Ca2BeZn3P4 in C2/m, #12 / DFT (r2SCAN) / volume of the unit cell 730.4 Å³ / number of formula units Z 4
B1 ZnO / DFT (PBEsol) / volume of the unit cell (8 atoms) 77.71 Å³
Nb2O3F3 in R-3m, #166 / DFT (r2SCAN) / volume of the unit cell (hexagonal axes) 374.2 Å³ / number of atoms in the cell 24 / volume per atom 15.59 Å³
Mn2NiAl3 in P4/mmm, #123 / DFT (r2SCAN) (remark: doubtful) / volume of the unit cell 77.32 Å³ / number of formula units Z 1
Pt2RuNiSi4 in Pm, #6 / SevenNet-0 (machine-learned potential) / volume of the unit cell 113.1 Å³ / number of formula units Z 1
Gd(TeO3)Br in Pnma, #62 / DFT (r2SCAN) / volume of the unit cell 503.3 Å³ / number of formula units Z 4 / volume per atom 20.97 Å³
Sn4SiGe3 in R3m, #160 / DFT (PBEsol) / volume of the unit cell (hexagonal axes, 24 atoms) 677.9 Å³ / volume per atom 28.25 Å³
MnNi2 in C2/m, #12 / DFT (r2SCAN) / volume of the unit cell (6 atoms) 68.43 Å³ / volume per atom 11.41 Å³